First-principles data

CdSc3N in Pm-3m | LDA | cell volume 83.38 Å³ | number of atoms in the cell 5 | volume per atom 16.68 Å³
zirconium titanium cobalt silicide ZrTiCoSi₂ in #119 | PET-OMat-S (machine-learned potential) | cell volume (10 atoms) 152.9 Å³
neodymium silver selenide Nd₅AgSe₈ in #82 | r²SCAN+rVV10 | cell volume (Z = 2) 702.2 Å³
TiTa2Si6 in C222 | r²SCAN+SOC | cell volume (18 atoms) 256.4 Å³
intermetallic TaAlRu₂ in #123 | r²SCAN+rVV10 | cell volume (4 atoms) 58.00 Å³
NaPb5 in P-421m | PBEsol | cell volume 388.5 Å³ | number of formula units Z 2 | volume per atom 32.37 Å³
bismuth gallium indium sulfide Bi₂GaInS₆ in #187 | MACE-MPA-0 (machine-learned potential) | cell volume 252.4 Å³ | number of atoms in the cell 10
Mo3P in I-42m | r²SCAN | cell volume 463.5 Å³ | number of formula units Z 8